Formula & Space group & Method & Remark & Result \\
\hline
L12 MnPd$_3$ & Pm$\bar{3}$m & PW91 & other calculations of this phase find no net moment & net magnetic moment 4.57 μB/formula unit \\
hexagonal NaTaSe$_2$ & P6$_3$/mmc & r2SCAN+rVV10 & - & net magnetic moment 0.00 μB per formula unit \\
tetragonal CoPt$_2$ & I4$_1$/amd & r2SCAN+rVV10 & another spin order may be lower & total magnetic moment 2.83 μB per formula unit \\
Ti4MoC4N & R-3m & r²SCAN & - & total spin moment 0.00 μB/formula unit \\